tetragonal ordered Mg0.5Cd0.5SnP2 [I-4] by PBEsol → Debye temperature ΘD from the average sound velocity 294.9 K
Sr2CaTe3 [P-3m1] by LDA → Debye temperature ΘD from the average sound velocity 228.3 K
monoclinic Ga3Al2N3As2 [Cm] by SevenNet-l3i5 (machine-learned potential) → Debye temperature ΘD from the average sound velocity 354.1 K
tetragonal SrTaNO2 [P4mm] by PBEsol → Debye temperature ΘD from the average sound velocity 469.5 K
tetragonal ordered Mg0.5Zn0.5Se [I-42d] by PET-OMAD-S (machine-learned potential) → Debye temperature ΘD from the average sound velocity 245.8 K
tetragonal Al2GeS [I-42d] by PBEsol → Debye temperature ΘD from the average sound velocity 388.9 K
rhombohedral OsTlCl6 [R-3m] by PBEsol → Debye temperature ΘD from the average sound velocity 116.9 K
orthorhombic IrPt2Cu3 [Pmmm], in the CoPt2Cu3 lattice by PBEsol → Debye temperature ΘD from the average sound velocity 324.2 K
monoclinic TlCu3SeS [C2/m] by PET-OMat-S (machine-learned potential) → Debye temperature ΘD from the average sound velocity 155.7 K